We ran r2SCAN meta-GGA on Rb8Au2HgO [P-1, #2] and found that its resistivity times mean free path along worst axis is 124 ×10⁻¹⁶ Ω m².
We ran r2SCAN meta-GGA on gamma-elemental gallium [Cmcm, #63] and found that its resistivity times mean free path along worst axis is 20.5 ×10⁻¹⁶ Ω m².
We ran r2SCAN meta-GGA on Y6CN2S2 [C2/m, #12] and found that its resistivity times mean free path along worst axis is 36.2 ×10⁻¹⁶ Ω m².
When Ti2NiC [Cmcm, #63] is calculated with r2SCAN meta-GGA, the resistivity times mean free path along worst axis is 64.6 ×10⁻¹⁶ Ω m².
When CaCu2Ge [P63/mmc, #194] is calculated with r2SCAN meta-GGA, the resistivity times mean free path along worst axis is 31.7 ×10⁻¹⁶ Ω m².
When Y2ScTe [Amm2, #38] is calculated with r²SCAN+rVV10, the resistivity times mean free path along worst axis is 107 ×10⁻¹⁶ Ω m².
When TiVCu4In2 [P4/mmm, #123] is calculated with r2SCAN meta-GGA, the resistivity times mean free path along worst axis is 38.1 ×10⁻¹⁶ Ω m².
We ran r2SCAN meta-GGA on YScPd6 [P4/mmm, #123] and found that its resistivity times mean free path along worst axis is 15.2 ×10⁻¹⁶ Ω m².
When Fe2Pt5 [C2/c, #15] is calculated with r2SCAN meta-GGA, the resistivity times mean free path along worst axis is 19.3 ×10⁻¹⁶ Ω m² and the spin polarisation of current is 59 %.
We ran r2SCAN meta-GGA on MnPd14Zn [Amm2, #38] and found that its resistivity times mean free path along worst axis is 16.7 ×10⁻¹⁶ Ω m² and its spin polarisation of current is 19 %.
When Ti5Ru4Au [P4/mmm, #123] is calculated with r2SCAN meta-GGA, the resistivity times mean free path along worst axis is 31.1 ×10⁻¹⁶ Ω m².
We ran r2SCAN meta-GGA on Mg5Au3 [I4/mcm, #140] and found that its resistivity times mean free path along worst axis is 16.4 ×10⁻¹⁶ Ω m².
We ran r2SCAN meta-GGA on LaMgAl3 [I-4m2, #119] and found that its resistivity times mean free path along worst axis is 25.8 ×10⁻¹⁶ Ω m².
When GdCoSi [P4/nmm, #129] is calculated with r2SCAN meta-GGA, the resistivity times mean free path along worst axis is 42.3 ×10⁻¹⁶ Ω m².
When Sc2HfZn3 [P4/mmm, #123] is calculated with r2SCAN meta-GGA, the resistivity times mean free path along worst axis is 22.3 ×10⁻¹⁶ Ω m² and the spin polarisation of current is -22 %.
When GdPd2Ga [Pnma, #62] is calculated with r2SCAN meta-GGA, the resistivity times mean free path along worst axis is 23.1 ×10⁻¹⁶ Ω m² and the spin polarisation of current is -14 %.
We ran r2SCAN meta-GGA on Ca4Mg2Ag5 [Ibam] and found that its resistivity times mean free path along worst axis is 23.8 ×10⁻¹⁶ Ω m².
We ran r2SCAN meta-GGA on Pd6AgGa [P4/mmm, #123] and found that its resistivity times mean free path along worst axis is 9.43 ×10⁻¹⁶ Ω m².
We ran r²SCAN+rVV10 on Ba4GeI3 [P2/c, #13] and found that its resistivity times mean free path along worst axis is 49.4 ×10⁻¹⁶ Ω m².
When La2Zn5Al3 [P-4m2, #115] is calculated with r2SCAN meta-GGA, the resistivity times mean free path along worst axis is 19.7 ×10⁻¹⁶ Ω m².
We ran r2SCAN meta-GGA on SrAg2In2 [Pnma, #62] and found that its resistivity times mean free path along worst axis is 31.0 ×10⁻¹⁶ Ω m².
When V3MoRu2 [Cmmm, #65] is calculated with r2SCAN meta-GGA, the resistivity times mean free path along worst axis is 12.4 ×10⁻¹⁶ Ω m².
When SrPdSb [I41md, #109] is calculated with r²SCAN+rVV10, the resistivity times mean free path along worst axis is 27.9 ×10⁻¹⁶ Ω m².
We ran r2SCAN meta-GGA on Y2CBi [R-3m, #166] and found that its resistivity times mean free path along worst axis is 134 ×10⁻¹⁶ Ω m².